* BaAs₂Sb (space group C2/m, monoclinic): PET-OMAD-S (machine-learned potential) unit-cell volume (Z = 4) 475.7 Å³
* Ti₂ZnSn (space group C2/m, monoclinic): SG4 volume of the conventional unit cell (Z = 2) 133.5 Å³
* SrCaHf₂O₆ (space group I4̄2m, tetragonal): r2SCAN unit cell volume 265.6 Å³, number of formula units Z 2
* Mn₅GeB₂ (space group I4/mcm, tetragonal): r2SCAN cell volume V (32 atoms) 342.7 Å³
* Au2Sn (space group Fm-3m): PBEsol cell volume V 260.9 Å³, number of formula units Z 4
* AgZnAsO₄ (space group I4̄, tetragonal): r2SCAN unit cell volume 203.9 Å³, number of formula units Z 2
* Cu₂Se (space group P1̄, triclinic): r2SCAN unit cell volume (18 atoms) 302.9 Å³
* KLi₂P (space group R3m, rhombohedral): PET-OMat-S (machine-learned potential) conventional cell volume (hexagonal axes, Z = 3) 286.6 Å³
* Ta₂AuAl (space group I4/mmm, tetragonal): HSE12 conventional cell volume 132.8 Å³, number of formula units Z 2
* Fe₃Co₈Pd (space group P2/m, monoclinic): PBEsol cell volume (12 atoms) 131.8 Å³, volume per atom 10.98 Å³
* W₈Ru₆CoNi (space group Cmmm, orthorhombic): r2SCAN cell volume 459.5 Å³, number of atoms in the cell 32
* Y₃GaO₆ (space group R3̄, rhombohedral): r²SCAN+rVV10 volume of the unit cell (hexagonal axes) 801.0 Å³, number of formula units Z 6